| formula | space group | case | method | remark | E_vac − E_CBM [eV] |
|---|---|---|---|---|---|
| (001)-oriented HoBi2O4Br surface | #123 | terminated by a half layer of Br over Bi, from the bulk band edges | r2SCAN | 4f levels left out | 5.16 |
| MnS6F2 | #12 | sheet, 1-layer slab | PBEsol+SOC | not the ground state | 4.05 |